DFT results

Calculations on orthorhombic ScRhAl [Pnma, No. 62] with r2SCAN yield a volume of the conventional unit cell (12 atoms) of 203.2 Å³.

With r2SCAN, we obtain for monoclinic KSn(CO3)(PO4) [P21, No. 4] a volume of the conventional unit cell (22 atoms) of 311.7 Å³.

Calculations on wurtzite boron phosphide [P63mc, No. 186] with PBE yield a volume of the conventional unit cell (4 atoms) of 47.98 Å³.

Calculations on Tl2CuRhF6 [Fm-3m] with r2SCAN yield a volume of the conventional unit cell (Z = 4) of 578.0 Å³.

With PBEsol, we obtain for MoRu2Al [Fm-3m] a volume of the conventional unit cell (16 atoms) of 222.0 Å³.

Calculations on tetragonal MgCo4Ga3 [P4/mmm, No. 123] with rVV10 yield a volume of the conventional unit cell (Z = 1) of 99.15 Å³.

With MACE-MPA-0 (machine-learned potential), we obtain for TaRu2Co3 [P3m1] a volume of the conventional unit cell of 79.13 Å³ and a number of atoms in the cell of 6.

With r2SCAN, we obtain for TiNb2CN2 [P-6m2] a volume of the conventional unit cell (6 atoms) of 64.31 Å³ and a volume per atom of 10.72 Å³.